At the r2SCAN+U level, monoclinic BaCaCrF$_{7}$ (P2/c) shows an electron effective mass at 31° from [10$\bar{1}$] of 12 m_e, an electron effective mass at 29° from [101] of 16 m_e and a m$_{e}$*[010] of 25 m_e. At the r²SCAN level, monoclinic MgGa$_{2}$TeO$_{6}$ (C2/c) shows an effective mass m$_{n}$* for electrons 11° away from the c axis of 0.60 m_e, a m$_{e}$*[010] of 0.86 m_e and an effective mass of electrons at an angle of 11° to the normal of the (100) plane of 4.5 m_e. According to r2SCAN+rVV10, triclinic C$_{7}$H$_{10}$N$_{2}$O$_{2}$ (P$\bar{1}$) has an electron effective mass at 4° from [101] of 3.8 m_e, an electron effective mass at 17° from [10$\bar{1}$] of 18 m_e and an electron effective mass at 11° from the normal to the ac plane of 22 m_e. According to r²SCAN, Li2AgRhCl6 (R3) has an electron effective mass in the ab plane of 2.9 m_e and an electron effective mass along [001] of 1.6 m_e. At the r2SCAN+rVV10 level, CuBe2GaTe4 (I-42m) shows an electron effective mass in the ab plane of 0.41 m_e and an electron effective mass along [001] of 0.30 m_e. According to r²SCAN, monoclinic Ba$_{2}$Cd(OH)$_{6}$ (P2$_{1}$/c) has a m$_{e}$*[010] of 0.41 m_e, an electron effective mass m$_{e}$* at 16° from a of 0.42 m_e and an electron effective mass at 16° from c* of 0.43 m_e. According to r²SCAN, rhombohedral GdPaO$_{4}$ (R$\bar{3}$m) has an electron effective mass in the ab plane of 2.8 m_e and an electron effective mass along [001] of 5.4 m_e. At the r²SCAN level, monoclinic Y$_{2}$Sc$_{4}$C$_{3}$S$_{3}$ (C2/c) shows an effective mass of electrons along the crystallographic a axis of 0.23 m_e, a m$_{e}$*[010] of 0.26 m_e and an electron effective mass perpendicular to the ab plane of 0.77 m_e. At the r2SCAN+rVV10 level, C6H4CuN6O2 (P21/m) shows an electron effective mass m$_{e}$* at 8° from a of 26 m_e. At the r²SCAN level, Mn2SnS4 (Cmmm) shows a m$_{e}$*[010] of 0.38 m_e, an electron effective mass along [001] of 0.48 m_e and an effective mass of electrons along the crystallographic a axis of 0.60 m_e. At the r2SCAN+rVV10 level, rhombohedral Rb$_{4}$Sc$_{3}$PuTe$_{8}$ (R$\bar{3}$m) shows an electron effective mass in the ab plane of 7.2 m_e. At the r2SCAN+rVV10 level, trigonal Rb$_{2}$SnSb$_{2}$Se$_{6}$ (P$\bar{3}$) shows an electron effective mass in the ab plane of 0.45 m_e and an electron effective mass along [001] of 0.79 m_e. At the r²SCAN level, orthorhombic SbOF$_{3}$ (P2$_{1}$2$_{1}$2$_{1}$) shows an electron effective mass along [001] of 0.47 m_e, an effective mass of electrons along the crystallographic a axis of 0.58 m_e and a m$_{e}$*[010] of 0.62 m_e. According to r2SCAN+rVV10, triclinic C$_{12}$H$_{12}$BrPS (P$\bar{1}$) has an effective mass of electrons at an angle of 11° to the normal of the (100) plane of 3.2 m_e and an electron effective mass at 2° from the b axis of 9.6 m_e. According to r²SCAN, NaAg2IrCl6 (R-3) has an electron effective mass in the ab plane of 3.3 m_e and an electron effective mass along [001] of 2.2 m_e. According to r2SCAN+rVV10, CsNaTcCl6 (P-31c) has an electron effective mass in the ab plane of 12 m_e. According to r2SCAN+rVV10, NaTl4Br5 (Immm) has an effective mass of electrons along the crystallographic a axis of 0.35 m_e, a m$_{e}$*[010] of 0.46 m_e and an electron effective mass along [001] of 0.61 m_e. At the r²SCAN level, monoclinic Na$_{2}$TiO$_{3}$ (C2/c) shows an effective mass m$_{n}$* for electrons 2° away from the c axis of 2.1 m_e, an effective mass of electrons at an angle of 2° to the normal of the (100) plane of 3.8 m_e and a m$_{e}$*[010] of 4.4 m_e. At the r2SCAN+rVV10 level, C16H16N2O5S (P21) shows an effective mass of electrons along the crystallographic a axis of 1.7 m_e and a m$_{e}$*[010] of 15 m_e. According to r²SCAN, tetragonal ordered Cd$_{0.5}$Zn$_{0.5}$S (P$\bar{4}$m2) has an electron effective mass in the ab plane of 0.18 m_e and an electron effective mass along [001] of 0.19 m_e. At the r²SCAN level, orthorhombic AgPdSbO$_{4}$ (Imma) shows a m$_{e}$*[010] of 0.28 m_e, an effective mass of electrons along the crystallographic a axis of 0.43 m_e and an electron effective mass along [001] of 0.53 m_e. According to r2SCAN+rVV10, monoclinic MgPaBr$_{6}$ (C2/m) has an effective mass of electrons in the [101] direction of 3.4 m_e and an effective mass of electrons in the [10$\bar{1}$] direction of 35 m_e. At the r2SCAN+rVV10 level, Sr2Ca2Bi2Se (I4/mmm) shows an electron effective mass in the ab plane of 0.14 m_e and an electron effective mass along [001] of 0.18 m_e. According to r²SCAN, CeV2O6(IO3) (Pbcm) has an electron effective mass along [001] of 8.1 m_e. According to r2SCAN+rVV10, triclinic C$_{13}$H$_{15}$NO$_{4}$Zn (P$\bar{1}$) has an effective mass m$_{n}$* for electrons 4° away from the c axis of 5.6 m_e and an electron effective mass at 5° from the normal to the ac plane of 9.1 m_e. According to r²SCAN, CsIF4 (I4/mcm) has an electron effective mass in the ab plane of 1.1 m_e and an electron effective mass along [001] of 1.2 m_e. According to r²SCAN, tetragonal BeO (I4/m) has an electron effective mass in the ab plane of 0.58 m_e and an electron effective mass along [001] of 0.76 m_e. At the r²SCAN level, trigonal ordered K$_{1.5}$Na$_{0.5}$SO$_{4}$ (P$\bar{3}$m1) shows an electron effective mass in the ab plane of 0.53 m_e and an electron effective mass along [001] of 0.51 m_e. At the r2SCAN+rVV10 level, triclinic C$_{12}$H$_{10}$ClN$_{3}$O$_{4}$ (P$\bar{1}$) shows an electron effective mass at 11° from the b axis of 8.7 m_e and an effective mass of electrons at an angle of 11° to the normal of the (100) plane of 15 m_e. According to r2SCAN+rVV10, monoclinic NaAlGeSe$_{3}$ (P2$_{1}$/m) has a m$_{e}$*[010] of 0.16 m_e, an effective mass m$_{n}$* for electrons 5° away from the c axis of 0.45 m_e and an effective mass of electrons at an angle of 5° to the normal of the (100) plane of 4.7 m_e. At the r2SCAN+U level, orthorhombic La$_{2}$CrO$_{5}$ (Pnma) shows a m$_{e}$*[010] of 9.7 m_e and an electron effective mass along [001] of 15 m_e. At the r2SCAN+U level, rhombohedral BiMg$_{2}$FeO$_{6}$ (R3) shows an electron effective mass in the ab plane of 0.53 m_e and an electron effective mass along [001] of 0.56 m_e.